formula & symmetry & system & method & result \\
\hline
Ca6AgIn3 & No. 11 & - & r2SCAN & formation enthalpy -0.4 eV/atom \\
BiSb3Se6 & No. 11 & - & r²SCAN+rVV10 & mh* along b 0.47 mₑ; hole effective mass at 3° from the a axis 0.63 mₑ; valence-band hole effective mass at an angle of 3° to the reciprocal axis c* 2.0 mₑ \\
ordered PbTe0.5S0.5 & No. 166 & - & r²SCAN+rVV10 & normalized first moment of the occupied Te 5p projected density of states about the VBM -2.07 eV; number of electrons in occupied 3p states per S atom 4.7; normalized first moment of the occupied S 3p projected density of states about the VBM -2.61 eV \\
Sc5Mg2RuIr2 & P4/mbm & - & r2SCAN & colour parameter L* 78; CIELAB a* 3; b* coordinate in CIELAB colour space 5; CIELAB chroma 6 \\
Ag8InAl2 & No. 2 & - & r2SCAN & atomic volume 18 Å³ per atom \\
Ti8CN7 & No. 225 & - & r2SCAN & Ti 3d PDOS at EF (states/eV/Ti atom) 0.64; C 2p PDOS at EF (states/eV/C atom) 0.085; N 2p PDOS at EF (states/eV/N atom) 0.10 \\
Y2Ge3N4O3 & - & (100) surface slab, slab thickness of about 8 Å, indexed in the ordered cell, N atoms nearest the surface replaced with Sb & LDA & EA 4.0 eV \\
PbLu2Te4 & No. 10 & - & r²SCAN+rVV10 & avg. Bader charge (Pb) 0.87 e; avg. Bader charge (Lu) 1.80 e; avg. Bader charge (Te) -1.12 e \\